DFT results

* Zr₄Hf₂CN₅ (Pmmm), neutral vacant Zr site (site 1 of 3), 48-atom cell, from the pure elements: r2SCAN+SOC (remark: doubtful) formation enthalpy 4.0 eV
* ScIn2CrS6 (R3), neutral Cr-on-Sc antisite, 40-atom cell, from the pure elements: hybrid DFT (HSE06) (remark: doubtful: it includes the strain energy of another functional's geometry) formation enthalpy 3.1 eV
* ZnIr₃La₂Ge₄ (C222), neutral vacant Ge site (site 1 of 3), 30-atom cell, from the pure elements: hybrid DFT (HSE06) (remark: doubtful: it includes the strain energy of another functional's geometry) formation enthalpy 2.2 eV
* TaAlPb₂O₆ (R3̄), neutral vacant Al site, 40-atom cell, from the pure elements: hybrid DFT (HSE06) (remark: doubtful: it includes the strain energy of another functional's geometry) formation enthalpy 13.3 eV
* Zr2PtPdGa2 (P-6m2), neutral Ga vacancy (next to 3 Pt), 36-atom cell, from the pure elements: PET-OMat-S (machine-learned potential) formation enthalpy 2.1 eV
* CuAgZr (P6̄m2), neutral Zr on the Ag site, 36-atom cell, from the pure elements: PET-OMat-S (machine-learned potential) formation enthalpy 1.0 eV
* hexagonal molybdenum ditelluride, neutral vacant Te site, Te-rich: r2SCAN+rVV10 formation enthalpy 2.8 eV
* lead sesquioxide (Pb₂O₃) (P2₁/c), neutral vacant Pb site, site 4e at 0.39 0.74 0.85, Pb-rich: DFT (r2SCAN) formation enthalpy 4.0 eV
* 211 MAX phase vanadium aluminum carbide, neutral vacant vanadium site, V-rich: DFT (r2SCAN) formation enthalpy 3.7 eV
* Co₉NbTaTi (Amm2), neutral vacant Co site (next to 8 Co, 2 Nb and 2 Ti), 24-atom cell, from the pure elements: DFT (r2SCAN) (remark: doubtful: the cells may differ in a second way, such as a distortion that only some of them made, so their differences needn't come from the stated change) formation enthalpy 0.8 eV
* AlB2-type zirconium diboride (P6/mmm), neutral vacant Zr site, Zr-rich: DFT (r2SCAN) formation enthalpy 5.5 eV
* Al₂Ca₂Se₅ (P3̄m1), neutral interstitial Se, 36-atom cell, from the pure elements: r2SCAN+D3(BJ) formation enthalpy 1.4 eV